DFT results

Fe3Rh2Pd3 [Pmmm] was studied in r²SCAN, where its Fe–Rh nearest-neighbor distance equals 2.56 Å, its Fe–Pd nearest-neighbor distance equals 2.60 Å and its nearest-neighbour Pd–Pd distance equals 2.70 Å. Within r2SCAN+rVV10, Cs2NpPu2Se6 [C2/m] is found to have an effective mass of holes at 2° to the a-axis of 20 m_e and a b-axis hole mass mh,b of 24 m_e. Within r²SCAN, Ac4Ge3 [I-43d] is found to have a mass density of 7.95 g/cm3, a signed distance to the hull of all other phases (positive above) of -56 meV atom⁻¹, an E_coh of 4.55 eV/atom and a DOS at the Fermi level of 0.01 per eV per atom. La2C2SO [Cm] was studied in PBEsol (remark: doubtful: the cell and its end members may not have kept one structure), where its enthalpy of mixing ΔH_mix from the C2/m end members LaCO and LaCS equals 147.3 meV atom⁻¹. pyrochlore Bi2Sn2O7 [Fd-3m] (-1% uniaxial strain along [110]) was studied in PBEsol, where its lowest photon energy hν with α ≥ 10 μm⁻¹ equals 3.483 eV, its reflectivity at 589 nm equals 20.39 %, its RI at 589 nm equals 2.647, its extinction coefficient at 589 nm equals 0.000, its RI at 193 nm equals 1.718 and its extinction coefficient at 193 nm equals 1.915. MgTiRuIr [F-43m] (+2% biaxial strain in the (111) plane) was studied in LDA+SOC, where its DOS near EF (about ±0.2 eV) equals 0.742 states/eV per atom and its mean Fermi speed equals 4.024 10⁵ m/s. Within r²SCAN, the (021) face of ScCo6Al5 [Cmmm] (terminated by Co over Al, Co and Al) is found to have an E_vac − EF of 4.35 eV. La6FeBi2 [P-62m] was studied in r2SCAN+rVV10, where its average Bader volume of La equals 28.9 Å3, its average Bader volume of Fe equals 29.6 Å3 and its average Bader volume of Bi equals 42.5 Å3. the interface between AlW and a-ZrO2 was studied in r²SCAN (remark: a learned potential made the glass), where its vacuum WF of the gate electrode with the dielectric removed equals 4.172 eV and its work per unit area to separate the interface without relaxation equals 2.293 J m-2. Li2BaTcCl8 [P-1] was studied in r2SCAN+rVV10, where its AFM–PM transition temperature TN equals 17 K, its mean-field critical temperature equals 26 K, its Curie–Weiss temperature equals -26 K, its total magnon bandwidth W_mag equals 4.5 meV, its maximum magnon velocity equals 3.1 km s⁻¹ and its minimum spin-wave velocity equals 1.6 km s⁻¹. Within r2SCAN shifted to the HSE06 gap, La3SiN4F [Pnma] is found to have an index of refraction for a-polarized light (589 nm) of 2.60, an index of refraction along b at a wavelength of 589 nm of 2.59 and a c-axis refractive index at 589 nm of 2.51. Within r²SCAN, LiAcIrO5 [C2/c] is found to have an AFM–PM transition temperature TN of 123 K, a mean-field critical temperature of 174 K, a Curie–Weiss temperature of -214 K, a total magnon bandwidth W_mag of 38 meV and a maximum magnon velocity of 16 km s⁻¹. CaGe on AlGaAs2(001) was studied in r2SCAN with HSE06 band edges (remark: this method failed its lab check), where its n-type SBH equals 0.46 eV and its p-type SBH equals 1.28 eV. Within r2SCAN+rVV10 with HSE06 band edges, the monoclinic Al2O3(100)/BaMoO4(001) heterointerface is found to have a VBO (film relative to the substrate) of 0.76 eV and a CBO (film relative to the substrate) of 1.87 eV. MgCu2P2 [P-3m1] was studied in r²SCAN, where its C11 equals 133 GPa, its C12 equals 78.5 GPa, its C13 equals 72.9 GPa, its C33 equals 133 GPa, its C44 equals 35.9 GPa and its C14 equals 13.5 GPa. Within r2SCAN+rVV10, FrPdTe [C2/m] is found to have a reflectance trough wavelength of 540 nm and a reflectance at the dip minimum of 15 %. ordered Hf0.25Zr0.75O2 [P1] was studied in r²SCAN, where its peak center of the strongest Raman line equals 124 1/cm, its percent of the area under the Raman spectrum due to the strongest band equals 14, its Raman scattering efficiency S of the strongest mode equals 120 ×10⁻⁹ per cm per sr, its Raman scattering efficiency integrated over the whole spectrum equals 850 ×10⁻⁹ per cm per sr and its ⟨ε∞⟩ equals 4.96. Ni5Sb2 [P-1] was studied in HSE06, where its DOS near EF (about ±0.4 eV) equals 0.442 states/eV per atom. Within HSE06, Ti2NbAl5 [Pmm2] is found to have a formation energy from the elements of -0.46 eV/atom. Within PBEsol, InWO4 [Pnma] (compare: mixture) is found to have a PBEsol equilibrium volume of 16.73 Å³/atom and a PBEsol formation energy of -1.878 eV/atom. Within r2SCAN+U, Sr2CoPdO5 [Cmc21] is found to have an average Bader volume of Sr of 15.4 Å3, an average Bader volume of Co of 10.5 Å3, an average Bader volume of Pd of 12.0 Å3 and an average Bader volume of O of 12.7 Å3. BiCu3Se4 [I-42m] was studied in r²SCAN, where its plasma energy ħω_p equals 2.6 eV, its Fermi-surface rms of the electron group velocity equals 0.34 ×10⁶ m/s, its total DOS at the Fermi level (both spins) equals 0.54 per eV per atom, its electron–phonon coupling constant λ equals 0.40, its electron–phonon transport coupling constant λtr equals 0.40 and its energy below which phonons contribute 50% of the transport coupling constant λtr equals 7.8 meV. Ca5Ga3 [I4/mcm] was studied in r²SCAN, where its combined compliance S11 + S12 (0 K) equals 22.4 1/TPa, its elastic compliance constant s13 at T = 0 K equals -13.1 1/TPa and its elastic compliance constant s33 at T = 0 K equals 38.5 1/TPa. BaRhIn5 [P4/mmm] was studied in r²SCAN, where its L* (CIELAB colour) equals 85, its CIE 1976 a* coordinate equals 2, its b* equals 8 and its CIELAB chroma C* equals 9. In6CP2 [P-1] was studied in r²SCAN, where its V/N equals 21.6 Å³/atom. Within r²SCAN, ScAlO3 [R-3] is found to have a mass density of 3.97 g/cm3, a signed distance to the hull of all other phases (positive above) of 70 meV atom⁻¹ and an E_coh of 6.74 eV/atom. In experiments on ScAlO3 (perovskite, Pnma), the density is 4.28 g/cm³. Within r²SCAN, SrNiNpS3 [Cmcm] is found to have a S 3p-band center vs. VBM (occupied states) of -4.02 eV. Sr8AuBi5 [I-4] was studied in r2SCAN shifted to the HSE06 gap+SOC, where its computed absorption onset energy minus bandgap equals 0.15 eV, its direct absorption onset at α = 10 μm⁻¹ equals 1.07 eV, its direct optical absorption coefficient α at λ = 589 nm equals 29 per μm and its photovoltaic efficiency limit of a 0.5 μm film from direct optical transitions equals 16.8 %. Within r²SCAN, UPd2Ge2 [I4/mmm] (remark: not the ground state; doubtful) is found to have a formation energy from the elements of -0.59 eV/atom. The Zn_Si-C_i complex in diamond cubic Si was studied in r²SCAN (remark: Zn_Si–C_i can rearrange into a lower defect), where its (1-/2-) level relative to the valence band maximum equals 0.93 eV. Within r²SCAN, YCo2Al8 [Pbam] is found to have a N_4d(EF) of Y in states/(eV·Y atom) of 0.56, a N_3d(EF) of Co in states/(eV·Co atom) of 0.64 and a N_3p(EF) of Al in states/(eV·Al atom) of 0.18. the TiAl(101)/hexagonal MoS2(0001) interface was studied in r2SCAN+rVV10 with HSE06 band edges (remark: this method failed a lab check: a barrier's change between two metals on one substrate), where its n-type SBH equals 0.611 eV and its p-type SBH equals 0.835 eV.